First-principles data

ScMgPtIn in F-43m
functional: r²SCAN
E above hull: 115 meV per atom
E_coh: 4.18 eV per atom
D(E_F): 0.49 per eV per atom
bare Sommerfeld coefficient: 4.60 mJ/(mol K²)
mass density: 8.39 g/cm3
ΔE_f with SOC: -0.716 eV per atom

ScZrIn6 in P4/mmm
functional: r²SCAN
E above hull: 20 meV per atom
E_coh: 3.36 eV per atom
D(E_F): 0.35 per eV per atom
bare Sommerfeld coefficient: 6.56 mJ/(mol K²)
mass density: 7.62 g/cm3

SrCu4BiP2 in P4/mmm
functional: r²SCAN
E above hull: 83 meV per atom
E_coh: 3.64 eV per atom
D(E_F): 0.30 per eV per atom
bare Sommerfeld coefficient: 5.68 mJ/(mol K²)
mass density: 6.89 g/cm3
ΔE_f with SOC: -0.326 eV per atom

orthorhombic LaAuAl in Pnma
functional: r²SCAN
E above hull: 23 meV per atom
E_coh: 4.44 eV per atom
D(E_F): 0.81 per eV per atom
bare Sommerfeld coefficient: 5.76 mJ/(mol K²)
mass density: 8.67 g/cm3
ΔE_f with SOC: -0.829 eV per atom

tetragonal ZrPt2 in I4/mmm
functional: r²SCAN
E above hull: 74 meV per atom
E_coh: 6.76 eV per atom
D(E_F): 0.50 per eV per atom
bare Sommerfeld coefficient: 3.51 mJ/(mol K²)
mass density: 15.25 g/cm3
ΔE_f with SOC: -1.040 eV per atom

orthorhombic Hf2Fe5B4 in Fmmm
functional: r²SCAN
E above hull: 254 meV per atom
E_coh: 5.86 eV per atom
D(E_F): 0.48 per eV per atom
bare Sommerfeld coefficient: 12.5 mJ/(mol K²)
mass density: 9.61 g/cm3
ΔE_f with SOC: -0.330 eV per atom

hexagonal Y6Pd2Si in P-62m
functional: r²SCAN
E above hull: 98 meV per atom
E_coh: 4.73 eV per atom
D(E_F): 0.51 per eV per atom
bare Sommerfeld coefficient: 10.89 mJ/(mol K²)
mass density: 5.59 g/cm3

hexagonal Ca2PdCuSb2 in P-6m2
functional: r²SCAN
E above hull: 29 meV per atom
E_coh: 3.75 eV per atom
D(E_F): 0.28 per eV per atom
bare Sommerfeld coefficient: 3.96 mJ/(mol K²)
mass density: 5.63 g/cm3
ΔE_f with SOC: -0.871 eV per atom

monoclinic Sr2Mg3Ga2 in C2/m
functional: r²SCAN
E above hull: 56 meV per atom
E_coh: 2.33 eV per atom
D(E_F): 0.41 per eV per atom
bare Sommerfeld coefficient: 6.79 mJ/(mol K²)
mass density: 3.36 g/cm3

hexagonal Th3PbC2 in P63/mmc
functional: r²SCAN
E above hull: 0.0 meV per atom
E_coh: 6.48 eV per atom
D(E_F): 0.46 per eV per atom
bare Sommerfeld coefficient: 6.48 mJ/(mol K²)
mass density: 10.82 g/cm3
ΔE_f with SOC: -0.518 eV per atom

CaNiAl6 in P4/mmm
functional: r²SCAN
E above hull: 13 meV per atom
E_coh: 3.87 eV per atom
D(E_F): 0.32 per eV per atom
bare Sommerfeld coefficient: 6.08 mJ/(mol K²)
mass density: 2.96 g/cm3

monoclinic Ca2Pd3As2 in C2/m
functional: r²SCAN
E above hull: 81 meV per atom
E_coh: 4.04 eV per atom
D(E_F): 0.44 per eV per atom
bare Sommerfeld coefficient: 7.21 mJ/(mol K²)
mass density: 6.79 g/cm3

trigonal MoAlSi in P3212
functional: r²SCAN
E above hull: 17 meV per atom
E_coh: 5.03 eV per atom
D(E_F): 0.54 per eV per atom
bare Sommerfeld coefficient: 3.84 mJ/(mol K²)
mass density: 5.90 g/cm3

tetragonal Zr4RuPd in P4/mmm
functional: r²SCAN
E above hull: 22 meV per atom
E_coh: 5.99 eV per atom
D(E_F): 0.83 per eV per atom
bare Sommerfeld coefficient: 11.70 mJ/(mol K²)
mass density: 8.11 g/cm3

monoclinic TaAgAl in P21/m
functional: r²SCAN
E above hull: 84 meV per atom
E_coh: 4.94 eV per atom
D(E_F): 0.46 per eV per atom
bare Sommerfeld coefficient: 3.24 mJ/(mol K²)
mass density: 10.45 g/cm3
ΔE_f with SOC: -0.137 eV per atom

orthorhombic La3MgAl in Cmcm
functional: r²SCAN
E above hull: 36 meV per atom
E_coh: 3.63 eV per atom
D(E_F): 0.68 per eV per atom
bare Sommerfeld coefficient: 8.05 mJ/(mol K²)
mass density: 4.98 g/cm3

monoclinic CaMg3Sn2 in C2/m
functional: r²SCAN
E above hull: 105 meV per atom
E_coh: 2.64 eV per atom
D(E_F): 0.34 per eV per atom
bare Sommerfeld coefficient: 4.74 mJ/(mol K²)
mass density: 3.70 g/cm3
ΔE_f with SOC: -0.351 eV per atom

monoclinic CoAu2Sn4 in C2/m
functional: r²SCAN
E above hull: 27 meV per atom
E_coh: 3.57 eV per atom
D(E_F): 0.41 per eV per atom
bare Sommerfeld coefficient: 6.72 mJ/(mol K²)
mass density: 10.13 g/cm3
ΔE_f with SOC: -0.064 eV per atom

hexagonal EuNi5 in P6/mmm
functional: r²SCAN
E above hull: 0.0 meV per atom
E_coh: 4.37 eV per atom
D(E_F): 1.47 per eV per atom
bare Sommerfeld coefficient: 20.88 mJ/(mol K²)
mass density: 9.02 g/cm3
experimental value: density 8.96 g/cm³ (CaCu5 type, X-ray density from lattice constants)

rhombohedral LaNi2Pt in R-3m
functional: r²SCAN
E above hull: 112 meV per atom
E_coh: 5.27 eV per atom
D(E_F): 0.73 per eV per atom
bare Sommerfeld coefficient: 6.92 mJ/(mol K²)
mass density: 11.28 g/cm3
ΔE_f with SOC: -0.532 eV per atom

tetragonal Cu2MnSbS4 in I-42m
functional: r²SCAN
E above hull: 94 meV per atom
E_coh: 3.62 eV per atom
D(E_F): 0.23 per eV per atom
bare Sommerfeld coefficient: 4.32 mJ/(mol K²)
mass density: 4.32 g/cm3
ΔE_f with SOC: -0.441 eV per atom

hexagonal SrNi2Al in P63/mmc
functional: r²SCAN
E above hull: 66 meV per atom
E_coh: 3.99 eV per atom
D(E_F): 0.57 per eV per atom
bare Sommerfeld coefficient: 5.40 mJ/(mol K²)
mass density: 4.88 g/cm3

orthorhombic Pd2PtAl in Fmmm
functional: r²SCAN
E above hull: 15 meV per atom
E_coh: 5.04 eV per atom
D(E_F): 0.51 per eV per atom
bare Sommerfeld coefficient: 4.80 mJ/(mol K²)
mass density: 12.34 g/cm3
ΔE_f with SOC: -0.660 eV per atom

hexagonal BaFe2Ga9 in P6/mmm
functional: r²SCAN
E above hull: 48 meV per atom
E_coh: 3.30 eV per atom
D(E_F): 0.19 per eV per atom
bare Sommerfeld coefficient: 5.4 mJ/(mol K²)
mass density: 6.83 g/cm3